DFT results

We ran r²SCAN+rVV10 on Cl5 O2 Ta1 W1 (Immm) and found that its conventional cell volume (36 atoms) is 778.7 Å³ and its volume per atom is 21.63 Å³.